## Fe1 Li1 O6 Pb2 (I4/m, No. 87)
rMS-RPBEl results
remark: another spin order may be lower
total magnetic moment: 1.85 μB per formula unit

## rocksalt NbC
SCAN results
total magnetic moment: 0.00 μB per formula unit